Computed values

Q: What does r²SCAN give for Y5PdIn4 [P4/mmm]?
A: The single-crystal elastic constant C11 is 89.5 GPa, the single-crystal elastic constant C12 is 50.9 GPa, the single-crystal elastic constant C13 is 58.5 GPa, the single-crystal elastic constant C33 is 85.3 GPa, the single-crystal elastic constant C44 is 43.9 GPa and the single-crystal elastic constant C66 is 40.9 GPa.

Q: What does r²SCAN give for Zn2GaV3O11 [P-1, #2]?
A: The single-crystal elastic constant C11 is 218 GPa, the single-crystal elastic constant C12 is 105 GPa, the single-crystal elastic constant C13 is 112 GPa, the single-crystal elastic constant C22 is 210 GPa, the single-crystal elastic constant C23 is 101 GPa and the single-crystal elastic constant C33 is 181 GPa.

Q: What does r²SCAN give for IrSe2F [C2/m]?
A: The single-crystal elastic constant C44 is 31.5 GPa, the single-crystal elastic constant C55 is 72.1 GPa, the single-crystal elastic constant C66 is 23.2 GPa, the single-crystal elastic constant C15 is -19.6 GPa, the single-crystal elastic constant C25 is 15.8 GPa and the single-crystal elastic constant C35 is 14.3 GPa.

Task: estimate the r²SCAN result for V4Mn3Ir [Pmmm, #47].
Answer: single-crystal elastic constant C11 247 GPa, single-crystal elastic constant C12 78.9 GPa, single-crystal elastic constant C13 61.9 GPa, single-crystal elastic constant C22 265 GPa, single-crystal elastic constant C23 46.1 GPa and single-crystal elastic constant C33 250 GPa

Q: What does r²SCAN give for Hf3O3N2 [Cmcm, #63]?
A: The single-crystal elastic constant C44 is 83.5 GPa, the single-crystal elastic constant C55 is 116 GPa and the single-crystal elastic constant C66 is 39.8 GPa.

Q: What does r2SCAN+rVV10 give for C5H5BrN2 [P2_1/c, #14]?
A: The single-crystal elastic constant C46 is 1.3 GPa.

Task: estimate the r²SCAN result for Sc6Pt5Ag [Immm, #71].
Answer: single-crystal elastic constant C11 202 GPa, single-crystal elastic constant C12 117 GPa, single-crystal elastic constant C13 98.8 GPa, single-crystal elastic constant C22 180 GPa, single-crystal elastic constant C23 120 GPa and single-crystal elastic constant C33 196 GPa

Q: What does r²SCAN give for ScUS3 [Cmcm, #63]?
A: The single-crystal elastic constant C11 is 162 GPa, the single-crystal elastic constant C12 is 50.3 GPa, the single-crystal elastic constant C13 is 49.8 GPa, the single-crystal elastic constant C22 is 124 GPa, the single-crystal elastic constant C23 is 61.2 GPa and the single-crystal elastic constant C33 is 155 GPa.

Q: What does r2SCAN+U and HSE06 give for CaBi2MnO6 [R3]?
A: The single-crystal elastic constant C15 is -19.5 GPa.

Task: estimate the r²SCAN result for Sc2VC2 [C2/c, #15].
Answer: single-crystal elastic constant C11 327 GPa, single-crystal elastic constant C12 70.1 GPa, single-crystal elastic constant C13 80.7 GPa, single-crystal elastic constant C22 210 GPa, single-crystal elastic constant C23 66.5 GPa and single-crystal elastic constant C33 325 GPa

Task: estimate the r²SCAN result for Mg2Hg [Pnma, #62].
Answer: single-crystal elastic constant C11 64.2 GPa, single-crystal elastic constant C12 40.1 GPa, single-crystal elastic constant C13 33.7 GPa, single-crystal elastic constant C22 97.8 GPa, single-crystal elastic constant C23 41.1 GPa and single-crystal elastic constant C33 84.7 GPa

Task: estimate the r2SCAN+U result for manganese(IV) oxide [Pbcn, #60].
Answer: single-crystal elastic constant C11 308 GPa, single-crystal elastic constant C12 184 GPa, single-crystal elastic constant C13 138 GPa, single-crystal elastic constant C22 426 GPa, single-crystal elastic constant C23 122 GPa and single-crystal elastic constant C33 463 GPa

Q: What does r2SCAN+U give for Li4CrSbO6 [C2, #5]?
A: The single-crystal elastic constant C44 is 47.7 GPa, the single-crystal elastic constant C55 is 52.3 GPa, the single-crystal elastic constant C66 is 95.4 GPa, the single-crystal elastic constant C15 is 25.1 GPa, the single-crystal elastic constant C25 is -21.1 GPa and the single-crystal elastic constant C35 is 2.7 GPa.

Q: What does r2SCAN+rVV10 give for C11H6ClMnO4S [P-1]?
A: The single-crystal elastic constant C45 is -0.2 GPa, the single-crystal elastic constant C46 is 1.2 GPa and the single-crystal elastic constant C56 is 1.3 GPa.

Q: What does r²SCAN give for MoCo2Ru [P4/mmm, #123]?
A: The single-crystal elastic constant C11 is 325 GPa, the single-crystal elastic constant C12 is 159 GPa, the single-crystal elastic constant C13 is 161 GPa, the single-crystal elastic constant C33 is 376 GPa, the single-crystal elastic constant C44 is 190 GPa and the single-crystal elastic constant C66 is 136 GPa.

Q: What does r²SCAN give for W2Co3Rh3 [Pm]?
A: The single-crystal elastic constant C44 is 107 GPa, the single-crystal elastic constant C55 is 119 GPa, the single-crystal elastic constant C66 is 113 GPa, the single-crystal elastic constant C15 is 3.9 GPa, the single-crystal elastic constant C25 is 10.6 GPa and the single-crystal elastic constant C35 is -14.3 GPa.

Q: What does r²SCAN give for NiRuS4 [P2_1/c, #14]?
A: The single-crystal elastic constant C44 is 86.8 GPa, the single-crystal elastic constant C55 is 75.9 GPa, the single-crystal elastic constant C66 is 77.0 GPa, the single-crystal elastic constant C15 is -13.1 GPa, the single-crystal elastic constant C25 is 0.5 GPa and the single-crystal elastic constant C35 is 7.8 GPa.

Task: estimate the r²SCAN result for YPd2Al [P6_3/mmc, #194].
Answer: single-crystal elastic constant C11 175 GPa, single-crystal elastic constant C12 101 GPa, single-crystal elastic constant C13 78.9 GPa, single-crystal elastic constant C33 154 GPa and single-crystal elastic constant C44 37.6 GPa

Q: What does r²SCAN give for Sr2Zn7Ga [P-4m2, #115]?
A: The single-crystal elastic constant C11 is 101 GPa, the single-crystal elastic constant C12 is 18.3 GPa, the single-crystal elastic constant C13 is 47.6 GPa, the single-crystal elastic constant C33 is 81.0 GPa, the single-crystal elastic constant C44 is 33.3 GPa and the single-crystal elastic constant C66 is 22.0 GPa.

Q: What does r2SCAN+U give for A-site-ordered perovskite YMn3Al4O12?
A: The single-crystal elastic constant C11 is 415 GPa, the single-crystal elastic constant C12 is 136 GPa and the single-crystal elastic constant C44 is 156 GPa.

Task: estimate the r2SCAN+rVV10 result for FePdSe4 [C2/m, #12].
Answer: single-crystal elastic constant C11 72.7 GPa, single-crystal elastic constant C12 26.4 GPa, single-crystal elastic constant C13 48.1 GPa, single-crystal elastic constant C22 121 GPa, single-crystal elastic constant C23 50.0 GPa and single-crystal elastic constant C33 91.5 GPa

Q: What does r²SCAN give for Ca3LaSn2 [Pmc2_1, #26]?
A: The single-crystal elastic constant C11 is 66.6 GPa, the single-crystal elastic constant C12 is 24.7 GPa, the single-crystal elastic constant C13 is 30.5 GPa, the single-crystal elastic constant C22 is 75.4 GPa, the single-crystal elastic constant C23 is 26.2 GPa and the single-crystal elastic constant C33 is 46.3 GPa.

Q: What does r2SCAN+rVV10 give for Sr2ZnSbP [P2_1/m, #11]?
A: The single-crystal elastic constant C11 is 58.9 GPa, the single-crystal elastic constant C12 is 22.0 GPa, the single-crystal elastic constant C13 is 24.0 GPa, the single-crystal elastic constant C22 is 102 GPa, the single-crystal elastic constant C23 is 23.0 GPa and the single-crystal elastic constant C33 is 60.6 GPa.

Task: estimate the r²SCAN result for LaY3S6 [P2_1/m, #11].
Answer: single-crystal elastic constant C11 124 GPa, single-crystal elastic constant C12 38.2 GPa, single-crystal elastic constant C13 54.0 GPa, single-crystal elastic constant C22 131 GPa, single-crystal elastic constant C23 51.6 GPa and single-crystal elastic constant C33 134 GPa